Calculated properties

1. NbP2S8 (P-4n2), for T = 600 K: r2SCAN cubic anharmonic force as a percentage of the harmonic force at classical thermal displacements 22, four-phonon scattering as a percentage of all scattering of heat-carrying phonons 24, tunnelling contribution as a percentage of thermal conductivity 31